Calculated properties

TiSn3O8 (Immm) by r2SCAN -> hole Fröhlich mass 1.6 m_e, electron Fröhlich mass 1.4 m_e
YAgTe2 (P-42_1m) by r2SCAN -> hole Fröhlich mass 0.43 m_e, electron Fröhlich mass 0.41 m_e
high-pressure clinoenstatite (magnesium metasilicate) (C2/c) by r2SCAN -> hole Fröhlich mass 3.7 m_e, electron Fröhlich mass 0.43 m_e